Calculated properties

[PBEsol] Al₂Ba₂InS₈V (P4̄2m, tetragonal) (remark: another spin order may be lower): total magnetic moment = 2.00 μB per formula unit
[vdW-DF-cx] thorium aluminum carbide (ThAl₂C₂) (P3̄m1, trigonal): total magnetic moment = 0.00 μB per formula unit
[PBE+D3(BJ)+U] intermetallic SrEu (Cmmm, orthorhombic): total magnetic moment = 0.00 μB per formula unit
[r2SCAN] Ni5In (Cmmm): total magnetic moment = 2.45 μB per formula unit
[r2SCAN] lithium calcium germanide (Li₂CaGe) (Fm3̄m, cubic): total magnetic moment = 0.00 μB per formula unit
[r2SCAN] intermetallic Sr₂MnPt₃Ga₄ (P4̄m2, tetragonal): total magnetic moment = 0.00 μB per formula unit
[HSE06] La₃N₁₁Si₆ (P4bm, tetragonal): total magnetic moment = 0.00 μB per formula unit
[r2SCAN] As₂S (C2/c, monoclinic): total magnetic moment = 0.00 μB per formula unit